Q: What does DFT (LDA) give for a two-dimensional (2D) nanosheet of Al<sub>2</sub>CuS<sub>4</sub> (2L, θ = 180°, S atop S)?
A: The DOS near E<sub>F</sub> (about ±0.2 eV) is 0.307 states/eV per atom.

Task: estimate the DFT-r2SCAN result for BaO<sub>7</sub>Rb<sub>2</sub>Ta<sub>2</sub> (I4/mmm).
Answer: formation energy -3.0 eV atom⁻¹

Task: estimate the DFT-r2SCAN result for ScVFe4Si4 (Pmc21).
Answer: total magnetic moment per atom 0.0 μB per atom

Task: estimate the r2SCAN+rVV10 result for Ag<sub>2</sub>BiSbSe<sub>4</sub> (R-3m).
Answer: total magnetic moment per atom 0.0 μB per atom

Task: estimate the DFT-HSE06 result for FeSe<sub>4</sub>Zn<sub>3</sub> (P-4m2).
Answer: calculated energy gap 2.5 eV

Q: What does DFT-r2SCAN give for O<sub>12</sub>Os<sub>2</sub>Sr<sub>3</sub>Tc<sub>2</sub> (R32)?
A: The largest atomic magnetic moment is 1.43 μ_B and the magnetization is 0.00 T.

Q: What does DFT-r2SCAN give for NaPZn (F-43m)?
A: The density is 3.54 g/cm^3, the decomposition energy (negative if stable) is 192 meV/atom and the E<sub>coh</sub> per atom is 2.34 eV atom⁻¹.

Q: What does DFT-HSE06 give for LuAlCl6 (C2)?
A: The calculated minimum direct energy gap is 6.16 eV.

Task: estimate the r2SCAN+rVV10 result for NbSe<sub>2</sub>Ta<sub>3</sub> (P4mm).
Answer: density 11.65 g/cm^3, decomposition energy (negative if stable) 1 meV/atom, E<sub>coh</sub> per atom 6.78 eV atom⁻¹ and density of states at the Fermi level 0.58 per eV per atom

Task: estimate the DFT-r2SCAN result for GePbS<sub>3</sub> (P2<sub>1</sub>/c).
Answer: total magnetic moment per atom 0.0 μB per atom

Task: estimate the GW (G₀W₀@PBE) result for rock salt CaTe (external pressure of 8 GPa).
Answer: calculated minimum vertical band gap 3.515 eV

Task: estimate the DFT-r2SCAN result for Pd<sub>3</sub>SrTl<sub>2</sub> (P6mm).
Answer: electron-phonon resistivity at 300 K 9 μΩ cm